Simulation summary

HSE run on tetragonal SrZrO3 (I4/mcm), (110) surface, ending in Sr2O2 over O, from the bulk band edges finished: surface ionization energy = 5.30 eV
r²SCAN run on Y2Hf2O7 pyrochlore, (110) surface finished: surface ionization energy = 5.83 eV
HSE run on CoSbS (P2_13), (210) surface, top layer Co, then Sb2S2, from the bulk band edges finished: surface ionization energy = 5.45 eV
r²SCAN run on ScAlO3 perovskite (Pnma), (001) surface, top layer O, then 2 O and Sc, from the bulk band edges finished: surface ionization energy = 6.68 eV
HSE run on half-Heusler TiNiSn, (110) surface, top layer TiNiSn, then TiNiSn, from the bulk band edges finished: surface ionization energy = 4.74 eV
HSE run on Rb2Se3 (Cmc2_1), (010) surface, top layer Se, then 2 Se, from the bulk band edges finished: surface ionization energy = 5.22 eV
HSE run on AuGeP (C2), (110) surface, top layer Ge, then Au, from the bulk band edges finished: surface ionization energy = 4.63 eV
LDA run on AgBi2O3F (P2_1/m), (010) surface, 5.3 Å film finished: surface ionization energy = 5.49 eV
HSE run on BaS2O7 (P-1), (101) surface, top layer O, then O, from the bulk band edges finished: surface ionization energy = 9.03 eV
HSE run on T-YTaO4, (112) surface, top layer O, then 2 O, from the bulk band edges finished: surface ionization energy = 8.58 eV
HSE run on SrAgBiSe3 (P2_1/m), (001) surface, top layer Se, then BiSe, from the bulk band edges finished: surface ionization energy = 5.83 eV
HISS run on CaPtP (Pmc2_1), (110) surface, 11.5 Å film finished: surface ionization energy = 3.68 eV
r²SCAN run on Sr2Pt(OH)8 (P21/c), (010) surface, ending in H over O, from the bulk band edges finished: surface ionization energy = 4.97 eV
HLE16 run on KZrSe2F (P21/m), (010) surface, 3.8 Å film finished: surface ionization energy = 7.02 eV
r²SCAN run on KNaNdNbO5 (P4/nmm), (101) surface, top layer a half-occupied layer of Na, then a half-occupied layer of Na and 2 O, from the bulk band edges (remark: 4f levels left out) finished: surface ionization energy = 4.45 eV
LDA run on monoclinic Na3ScF6, (001) surface, 12.2 Å film finished: surface ionization energy = 7.50 eV
r2SCAN+rVV10 run on Ba2Sr2Bi2O (I4/mmm), (100) surface, ending in Ba2Sr2Bi2O over Ba2Sr2Bi2O, from the bulk band edges finished: surface ionization energy = 3.28 eV
r²SCAN run on Na10Ni7Al12O36 (C2/m), (001) surface finished: surface ionization energy = 1.59 eV
HSE run on Sb2S3 (C2/m), (100) surface, ending in S over Sb and 2 S, from the bulk band edges finished: surface ionization energy = 5.90 eV
HSE run on K2S3 (Cmc2_1), (010) surface, top layer S, then 2 S, from the bulk band edges finished: surface ionization energy = 5.30 eV
r²SCAN run on Sr2CrN3 (P-1), (010) surface, top layer Sr, then N, from the bulk band edges (remark: The ionisation energy lies outside the usual range, so it may be wrong) finished: surface ionization energy = 1.53 eV
r²SCAN run on InGa2AsSb2 (Imm2), (010) surface, 12.9 Å film finished: surface ionization energy = 4.87 eV
r2SCAN+rVV10 run on Bi2Te3 (P-3m1), (0001) surface finished: surface ionization energy = 5.64 eV [experiment: Bi2Te3 (R-3m): surface ionisation energy 5.3 eV (photoemission threshold)]
r²SCAN run on BaVO2(SeO3)F (Pbca), (100) surface, top layer O, then V, from the bulk band edges finished: surface ionization energy = 7.23 eV
HSE run on paraelectric hexagonal YMnO3 (P6_3/mmc), (10-10) surface, top layer MnO2, then Y2O2, from the bulk band edges finished: surface ionization energy = 5.76 eV
HSE run on PbZrF6 (Cmme), (001) surface, top layer Pb, then 4 F, from the bulk band edges finished: surface ionization energy = 6.89 eV
r²SCAN run on BaYCuTe3 (Cmcm), (130) surface finished: surface ionization energy = 4.22 eV
r²SCAN run on Rb3AsTeSeS2 (P21/c), (100) surface finished: surface ionization energy = 4.70 eV
HSE run on ScIn(BO3)2 (R-3), (10-17) surface, top layer a half-occupied layer of InO2, then BO, from the bulk band edges finished: surface ionization energy = 8.32 eV
r2SCAN+U run on SrCaCrF7 (Pnma), (100) surface, ending in F over CaF4, from the bulk band edges finished: surface ionization energy = 7.37 eV
r²SCAN run on Cu2CdSiS4 (I-42m), (105) surface, top layer Cu, then S and Cd, from the bulk band edges finished: surface ionization energy = 5.21 eV
r2SCAN+rVV10 run on Tl3NbSe4 (I-43m), (111) surface, ending in 3 Se over Tl3Nb and 3 Se, from the bulk band edges finished: surface ionization energy = 6.07 eV